## 1T-SnSSe
PBE+D3(BJ) results
unit cell volume: 72.07 Å³
number of atoms in the cell: 3
volume per atom: 24.02 Å³

## rock-salt hafnium nitride
DFT (r2SCAN) results
unit cell volume: 92.64 Å³
number of atoms in the cell: 8

## GaZnCo (No. 129)
DFT (r2SCAN) results
unit cell volume (Z = 2): 76.02 Å³

## AlCo5NbTi (No. 25)
hybrid DFT (HSE06) results
unit cell volume (8 atoms): 94.16 Å³

## Re2N (No. 194)
rev-vdW-DF2 results
unit cell volume: 69.00 Å³
number of atoms in the cell: 6

## TaHf2C3 (No. 164)
DFT (r2SCAN) results
unit cell volume (Z = 1): 71.84 Å³

## Mo2WTiSi8 (No. 47)
DFT (r2SCAN) results
unit cell volume (12 atoms): 162.1 Å³
volume per atom: 13.51 Å³

## TiGa2MgO6 (No. 146)
DFT-PBEsol results
unit cell volume (hexagonal axes): 298.5 Å³
number of atoms in the cell: 30
volume per atom: 9.950 Å³